{"compound": "bromellite (BeO)", "method": "rVV10", "unit cell volume (Z = 2) [Å³]": 28.32}
{"compound": "Sn3Si", "space_group": "No. 42", "method": "GFN1-xTB (tight binding)", "unit-cell volume (16 atoms) [Å³]": 513.5, "volume per atom [Å³]": 32.09}
{"compound": "VPtGa", "space_group": "No. 216", "method": "GGA-PBEsol", "conventional cell volume [Å³]": 197.2, "number of atoms in the cell": 12, "volume per atom [Å³]": 16.43}
{"compound": "HgTi3", "space_group": "No. 221", "method": "LDA", "unit-cell volume [Å³]": 65.78, "number of atoms in the cell": 4}
{"compound": "Pb2Zn2S3Se", "space_group": "No. 166", "method": "LDA", "cell volume (hexagonal axes) [Å³]": 484.4, "number of formula units Z": 3}
{"compound": "Ba3Sn2RuO9", "space_group": "No. 164", "method": "SevenNet-0 (machine-learned potential)", "volume of the conventional unit cell (Z = 1) [Å³]": 216.1, "volume per atom [Å³]": 14.41}
{"compound": "FeMnNi", "space_group": "No. 42", "method": "MEAM (force field)", "cell volume V (12 atoms) [Å³]": 141.3}
{"compound": "Ta2WPtSi4", "space_group": "Pm", "method": "GGA-PBE", "unit cell volume [Å³]": 121.4, "number of formula units Z": 1}
{"compound": "CsTlSrTe3", "space_group": "Cmcm", "method": "GGA-PBE", "cell volume (Z = 4) [Å³]": 1074}
{"compound": "LaAuGe", "space_group": "P63mc", "method": "GGA-PBE", "cell volume (Z = 2) [Å³]": 144.5}
{"compound": "rutile-type SiO2", "method": "PBEsol+D3(BJ)", "cell volume V [Å³]": 46.79, "number of formula units Z": 2, "volume per atom [Å³]": 7.799}
{"compound": "Si", "space_group": "No. 12", "method": "spline MEAM (force field)", "cell volume V [Å³]": 325.4, "number of atoms in the cell": 16}
{"compound": "PbZrO3", "space_group": "No. 38", "method": "CHGNet 0.3.0 (machine-learned potential)", "unit cell volume (10 atoms) [Å³]": 153.1}
{"compound": "Nb4Al3C6", "space_group": "No. 194", "method": "MACE-MPA-0 (machine-learned potential)", "unit-cell volume [Å³]": 297.4, "number of atoms in the cell": 26}
{"compound": "MnNi7", "space_group": "No. 225", "method": "HSE06", "cell volume [Å³]": 362.1, "number of atoms in the cell": 32, "volume per atom [Å³]": 11.32}
{"compound": "Ca3BiP", "space_group": "Pm-3m", "method": "HSE06", "unit cell volume (Z = 1) [Å³]": 158.4}